DFT results

MACE-MPA-0+D3(BJ) (machine-learned potential) gives hexagonal YAlO<sub>3</sub> a cell volume V of 118.5 Å³ and a number of atoms in the cell of 10. r²SCAN+rVV10 predicts that rhombohedral Ga1 Sb1 Te1 Zn1 (R3m) has a unit-cell volume (hexagonal axes, 12 atoms) of 340.9 Å³. DFT (r2SCAN) gives Na4Li2(O2)(SO4)2 (I4/mmm) a unit cell volume of 419.4 Å³ and a number of formula units Z of 2. MACE-MPA-0 (machine-learned potential) gives tetragonal Bi1 Cu2 P1 S2 (I4/mmm) a conventional cell volume (Z = 2) of 258.8 Å³ and a volume per atom of 21.56 Å³. DFT (PBEsol) predicts that orthorhombic Ge1 Se8 Si2 Sn1 (Imm2) has a cell volume V of 557.6 Å³ and a number of formula units Z of 2. r²SCAN+U gives monoclinic Mn1 Nb1 O4 (C2/m) a cell volume of 308.9 Å³ and a number of formula units Z of 4. BLYP gives rhombohedral Al3 Ga2 Sb5 (R3m) a cell volume V (hexagonal axes, 30 atoms) of 968.6 Å³. DFT (PBEsol) gives cubic Ir1 Nb1 Ta1 Ti1 (F-43m) a volume of the conventional unit cell (16 atoms) of 253.2 Å³.